Computed values

Mo2SSe3 (P3m1)
functional: rev-vdW-DF2
volume of the unit cell (6 atoms): 118.7 Å³

ScZrW2MoC5 (Pmn21)
functional: r2SCAN
volume of the unit cell (Z = 2): 221.0 Å³

In4PAs3 (Pmm2)
functional: PBEsol
volume of the unit cell: 220.0 Å³
number of atoms in the cell: 8

Rb2CuVTe2Se2 (C2/c)
functional: PBEsol
volume of the unit cell (32 atoms): 1004 Å³
volume per atom: 31.39 Å³

caesium hexafluoroantimonate (P6_3mc, hexagonal)
functional: PBE
volume of the unit cell (Z = 2): 608.2 Å³
volume per atom: 38.01 Å³

osmium(IV) oxide (P2_1/c, monoclinic)
functional: r2SCAN
volume of the unit cell (12 atoms): 126.1 Å³
volume per atom: 10.51 Å³

Li4CuNi3O8 (C2/m)
functional: r2SCAN+U
volume of the unit cell (32 atoms): 273.0 Å³
volume per atom: 8.530 Å³

K3InP2 (Ibam, orthorhombic)
functional: r2SCAN
volume of the unit cell: 757.1 Å³
number of atoms in the cell: 24

HfZr2N3 (Immm, orthorhombic)
functional: SevenNet-l3i5 (machine-learned potential)
volume of the unit cell: 144.7 Å³
number of formula units Z: 2
volume per atom: 12.06 Å³

SrLa3Bi4 (P2/c, monoclinic)
functional: r2SCAN+rVV10
volume of the unit cell (16 atoms): 591.5 Å³

Li5YO4 (C2/m, monoclinic)
functional: PBEsol
volume of the unit cell (20 atoms): 221.1 Å³

In2Ga3AlSb6 (Pmm2, orthorhombic)
functional: PET-MAD-S 1.6 (machine-learned potential)
volume of the unit cell: 371.8 Å³
number of formula units Z: 1

In3TeSe3 (C2/m, monoclinic)
functional: r2SCAN+rVV10
volume of the unit cell: 784.0 Å³
number of atoms in the cell: 28
volume per atom: 28.00 Å³

ordered Cd0.5Zn0.5Te (Cm, monoclinic)
functional: r2SCAN+rVV10
volume of the unit cell (16 atoms): 498.9 Å³
volume per atom: 31.18 Å³

Na3AuO (Pm-3m, cubic)
functional: r2SCAN
volume of the unit cell (Z = 1): 93.55 Å³

YCu2Si2 (I4/mmm, tetragonal)
functional: r2SCAN
volume of the unit cell (Z = 2): 155.8 Å³
volume per atom: 15.58 Å³

chalcopyrite magnesium silicon nitride (I-42d, tetragonal)
functional: HSE06
volume of the unit cell (16 atoms): 168.4 Å³

Sc4Mo3 (R-3)
functional: r2SCAN
volume of the unit cell (hexagonal axes, Z = 6): 821.1 Å³
volume per atom: 19.55 Å³

FeTeI (Pmmn, orthorhombic)
functional: r2SCAN+rVV10
volume of the unit cell (Z = 2): 178.3 Å³

Ga3AlP4 (I-42m, tetragonal)
functional: r2SCANh
volume of the unit cell: 323.8 Å³
number of formula units Z: 2
volume per atom: 20.24 Å³

Pt3CTe (P-1)
functional: r2SCAN+rVV10
volume of the unit cell: 1414 Å³
number of formula units Z: 16

Cs3BAs2 (C2/c, monoclinic)
functional: PET-MAD-S 1.6 (machine-learned potential)
volume of the unit cell (Z = 4): 948.2 Å³

tetragonal Heusler Rh2FeSn
functional: r2SCAN+D4
volume of the unit cell (8 atoms): 118.3 Å³

Zr2Zn (I4/mmm, tetragonal)
functional: r2SCAN
volume of the unit cell (6 atoms): 122.5 Å³